Computed values

* lithium dihydrogen phosphite (LiH₂PO₃) (Pna2₁), (010) surface, H termination above H (out of Li₂H₂), PO, O, O, H, Li₂H (out of Li₂H₂) and O: r2SCAN meta-GGA outer atoms move out from slab middle (H) 0.10 Å